First-principles data

a-Zr65Au13Ni12Si10
functional: r2SCAN
remark: a learned potential made the glass
DC electrical resistivity at room temperature in the Kubo–Greenwood formalism: 182 μΩ cm